We ran r2SCAN+rVV10 on orthorhombic Y2Te3 in Fddd and found that its mean phonon frequency ⟨ω⟩ for Y atoms is 132 1/cm and its mean phonon frequency ⟨ω⟩ for Te atoms is 100 1/cm. We ran r2SCAN on tetragonal TbMnSi in P4/nmm (remark: 4f moments left out) and found that its magnetic moment per atom is 0.0 μ_B/atom. We ran r2SCAN on orthorhombic NaBeMnSe3 in Cmcm and found that its ΔHf is -1.0 eV atom⁻¹. We ran r2SCAN+rVV10 on a-Ta0.58Ge0.3Zr0.12Ox (remark: a learned potential made the glass) and found that its average Z*(Ge) is 3.80 e, its average Z*(O) is -2.25 e, its average Z*(Ta) is 5.80 e and its average Z*(Zr) is 5.28 e. We ran r2SCAN on tetragonal BaZrO3 in I4/mcm and found that its vibrational free energy F_vib at T = 50 K is 52 meV atom⁻¹, its vibrational free energy F_vib at T = 100 K is 49 meV atom⁻¹, its vibrational free energy F_vib at T = 200 K is 36 meV atom⁻¹, its vibrational free energy F_vib at T = 298 K is 13 meV atom⁻¹, its vibrational free energy F_vib at T = 600 K is -94 meV atom⁻¹ and its vibrational free energy F_vib at T = 1000 K is -292 meV atom⁻¹. When rhombohedral PdPtH6 in R-3 (+0.8% equibiaxial strain in (10-10)) is calculated with SevenNet-l3i5 (machine-learned potential), the E_strain is 0.149 meV atom⁻¹ and the ⟨σ∥⟩ (tension positive) is 0.387 GPa. When triclinic AgCu2AsO4 in P-1 is calculated with r2SCAN+rVV10, the magnetic moment per atom is 0.0 μ_B/atom. When rhombohedral Rb2Mg3HgF12 in R-3m is calculated with r2SCAN shifted to the HSE06 gap, the computed optical absorption onset relative to Eg is 0.01 eV, the lowest photon energy with direct absorption coefficient α_dir ≥ 10 μm⁻¹ is 1.84 eV, the coefficient of direct absorption for 589 nm light is 9.4 per μm and the theoretical maximum power conversion efficiency of a 0.5 μm thick solar cell from direct absorption is 28.5 %. We ran r2SCAN on monoclinic Ca3HfZr2N6 in C2/m (T/K = 600) and found that its lattice thermal conductivity along the a axis within a single 100 nm grain is 2.7 W m⁻¹ K⁻¹, its lattice thermal conductivity κL of an individual 100 nm crystallite along the b axis is 4.5 W m⁻¹ K⁻¹ and its lattice thermal conductivity κL of an individual 100 nm crystallite along the c axis is 2.6 W m⁻¹ K⁻¹. We ran r2SCAN on tetragonal BaRuZn2In in P4/mmm and found that its plasma frequency ωp is 3.77 eV, its rms band velocity at the Fermi level is 6.09 ×10⁵ m/s, its ρ0 × λ is 23.5 ×10⁻¹⁶ Ω m², its smallest principal plasma frequency is 3.57 eV, its ħω_p (max) is 4.14 eV and its ρλ product along the best axis is 18.9 ×10⁻¹⁶ Ω m². When HfTa4Nb in P-3m1 is calculated with r2SCAN, the absorptive part of the interband relative permittivity at 3 eV is 13 and the absorptive part of the interband relative permittivity at 5 eV is 18. We ran r2SCAN on La2Zn5Pb in Cmcm and found that its DOS(EF) is 0.46 per eV per atom. We ran r2SCAN on rhombohedral CsAgRu2O8 in R-3 and found that its O 2p electron count per atom (filled states) is 4.7 and its mean energy of the filled oxygen 2p states measured from the Fermi level is -4.42 eV. When orthorhombic Na2VO3 in Cmc21 is calculated with r2SCAN, the ρ_calc is 2.91 g cm⁻³, the ΔE vs. competing phases is 51 meV atom⁻¹ and the energy of cohesion is 4.87 eV atom⁻¹. When orthorhombic AgZn2F5 in Cmcm is calculated with r2SCAN shifted to the HSE06 gap, the lowest photon energy with direct absorption coefficient α_dir ≥ 1 μm⁻¹ is 4.67 eV, the computed optical absorption onset relative to Eg is 1.24 eV, the lowest photon energy with direct absorption coefficient α_dir ≥ 10 μm⁻¹ is 6.69 eV, the coefficient of direct absorption for 589 nm light is 0.00 per μm and the theoretical maximum power conversion efficiency of a 0.5 μm thick solar cell from direct absorption is 0.1 %. When Mg_In (next to 1 P and 3 Sb) in rhombohedral In2Al3P3Sb2 in R3m (substituted fraction x = 1/8) is calculated with r2SCAN, the substitutional energy is -0.7 eV. When BaTaVO6 in P3 is calculated with r2SCAN shifted to the HSE06 gap, the n⊥c (λ = 589 nm) is 2.20 and the refractive index for 589 nm light polarised parallel to the c-axis is 1.99. We ran r2SCAN + spin-orbit coupling on holes in cubic Nd2Pt2O7 in Fd-3m (remark: The undoped crystal's own electrons and holes change the coefficient by 10 μV/K or more up to 10¹⁸ per cm³ at 900 K, and the second set's often at heavier doping and lower temperature too. Those values hang on the gap, and on giving electrons and holes the same relaxation time. r2SCAN usually makes a gap too narrow. In the DFT code and without spin-orbit coupling, HSE06 gives these bands a gap of 2.67 eV; The holes are so heavy that they may hop rather than move in bands, which the calculation assumes) and found that its thermopower S with 1e+18 carriers/cm³ at 900 K is 322 μV K⁻¹, its thermopower S with 1e+19 carriers/cm³ at 900 K is 652 μV K⁻¹, its thermopower S with 1e+20 carriers/cm³ at 900 K is 462 μV K⁻¹ and its thermopower S with 1e+21 carriers/cm³ at 900 K is 262 μV K⁻¹. When CrVO4-type TlPO4 is calculated with r2SCAN, the Bader partial charge averaged over Tl sites is 1.84 e, the Bader partial charge averaged over P sites is 3.87 e and the Bader partial charge averaged over O sites is -1.43 e. We ran r2SCAN on monoclinic CaPtGaSn in C2/m and found that its CIELAB lightness L* is 76, its CIE a* is 0.00, its CIELAB yellow-blue coordinate b* is -1 and its colour coordinate C* (CIELAB) is 1. When monoclinic Mg8NiPd5Cu2 in P2/m is calculated with PBEsol, the cell volume per atom is 15 Å³/atom. We ran r2SCAN+rVV10 on P4/mmm NbRu(101) on F-43m ZnS(110) (remark: this method failed a lab check: work of separation) and found that its work of separation per unit area is 2.03 J/m². When a film of Cr2AlC(0001) on BaMg2P2(0001) is calculated with r2SCAN+rVV10 (remark: this method failed a lab check: work of separation), the work of separation per unit area is 2.39 J/m². We ran r2SCAN on hexagonal Ba3CdRu2O9 in P63/mmc and found that its computed minimum vertical gap between the valence and conduction bands is 1.48 eV. When trigonal Rb3ClBr2 in P-3m1 (in the unit cell of Cs3ClBr2) is calculated with LDA, the computed direct gap Eg,dir is 3.952 eV. We ran r2SCAN on trigonal SrZn2F6 in P-31m and found that its aa component of the lattice thermal conductivity tensor at 300 K (BTE with r2SCAN force constants) is 3.63 W m⁻¹ K⁻¹, its b-axis lattice thermal conductivity at 300 K from the Boltzmann transport equation with r2SCAN is 3.63 W m⁻¹ K⁻¹, its c-axis phonon thermal conductivity κph at T = 300 K (Boltzmann transport equation, r²SCAN meta-GGA) is 2.78 W m⁻¹ K⁻¹, its κ-weighted median phonon MFP (r2SCAN, BTE, 300 K) is 15.4 nm, its isotopically pure average lattice thermal conductivity at 300 K (r2SCAN, BTE) is 3.36 W m⁻¹ K⁻¹ and its τ_4ph⁻¹/τ_tot⁻¹ for heat-carrying modes (r2SCAN-BTE, T = 300 K) is 12.0 %. When tetragonal TbCo2B2 in I4/mmm is calculated with r2SCAN, the absorptive part of the interband relative permittivity at 0.5 eV is 19, the absorptive part of the interband relative permittivity at 0.75 eV is 19, the absorptive part of the interband relative permittivity at 1 eV is 30, the absorptive part of the interband relative permittivity at 1.25 eV is 26, the absorptive part of the interband relative permittivity at 1.5 eV is 18 and the absorptive part of the interband relative permittivity at 2 eV is 16. We ran r2SCAN+rVV10 on a film of Ga2S3(010) on AgScO2(11-20) and found that its shortest distance across the interface is 1.87 Å. We ran r2SCAN on tetragonal CoIrGe4 in P4/mmm and found that its mean Co Bader volume is 12.6 Å³, its mean Ir Bader volume is 20.9 Å³ and its mean Ge Bader volume is 15.5 Å³. When orthorhombic LiVSiO4 in Cmcm is calculated with r2SCAN, the ρ_calc is 3.67 g cm⁻³, the ΔE vs. competing phases is 23 meV atom⁻¹ and the energy of cohesion is 5.93 eV atom⁻¹. We ran r2SCAN + spin-orbit coupling on tetragonal MgMoO4 in I41/amd and found that its spin-orbit-induced spin splitting in the valence band is 0.00 meV, its valence-band spin-splitting constant is 0.00 eV Å, its spin splitting of the conduction band is 0.00 meV and its conduction-band spin-splitting coefficient α is 0.00 eV Å. We ran r2SCAN on CsCaP in P4/nmm (+0.5% biaxial strain in the (001) plane) and found that its minimum optical phonon frequency ω_min at the Γ point (imaginary modes negative) is 49.02 1/cm, its mean electronic dielectric constant ε∞ is 5.253, its mean long-wavelength refractive index is 2.292 and its refractive index difference ne − no is -0.053.